Simulation summary

Formula, Symmetry, Method, Result
Na2Mg(H2P2O7)2·4H2O, "P21/m, monoclinic", r2SCAN+rVV10, field gradient Vzz (Mg) 0.24 ×10²¹ V/m²; field gradient's asymmetry (Mg) 0.52; quadrupole coupling size (Mg) 1.14 MHz; highest NQR line (Mg) 0.326 MHz
AgRuCl6, "R-3, rhombohedral", r²SCAN, field gradient Vzz (Cl) 19.0 ×10²¹ V/m²; field gradient's asymmetry (Cl) 0.30; quadrupole coupling size (Cl) 37.5 MHz; highest NQR line (Cl) 19.0 MHz
YSbS, "I4/mmm, tetragonal", r²SCAN, field gradient Vzz (Y) -2.59 ×10²¹ V/m²; field gradient's asymmetry (Y) 0.00; field gradient Vzz (Sb) -34.6 ×10²¹ V/m²; field gradient's asymmetry (Sb) 0.05; quadrupole coupling size (Sb) 454 MHz; highest NQR line (Sb) 136 MHz
VCoRu2, "P4/mmm, tetragonal", r²SCAN, field gradient Vzz (V) -0.68 ×10²¹ V/m²; field gradient's asymmetry (V) 0.12; quadrupole coupling size (V) 0.850 MHz; highest NQR line (V) 0.182 MHz; field gradient Vzz (Co) 2.83 ×10²¹ V/m²; field gradient's asymmetry (Co) 0.09
FrReO4, "I41/a, tetragonal", r²SCAN, field gradient Vzz (Fr) -6.96 ×10²¹ V/m²; field gradient's asymmetry (Fr) 0.00; field gradient Vzz (Re) 1.64 ×10²¹ V/m²; field gradient's asymmetry (Re) 0.00; quadrupole coupling size (Re) 77.0 MHz; highest NQR line (Re) 23.1 MHz
NaAg5F8, "C2, monoclinic", r²SCAN, field gradient Vzz (Na) -0.75 ×10²¹ V/m²; field gradient's asymmetry (Na) 0.16; quadrupole coupling size (Na) 1.90 MHz; highest NQR line (Na) 0.953 MHz
Ho2MgSe4, "Fd-3m, cubic", r2SCAN+rVV10, field gradient Vzz (Mg) 0.00 ×10²¹ V/m²; field gradient Vzz (Se) 6.56 ×10²¹ V/m²; field gradient's asymmetry (Se) 0.00
SrCoIrB2, "I-4m2, tetragonal", r²SCAN, field gradient Vzz (Sr) -9.46 ×10²¹ V/m²; field gradient's asymmetry (Sr) 0.00; quadrupole coupling size (Sr) 69.8 MHz; highest NQR line (Sr) 11.6 MHz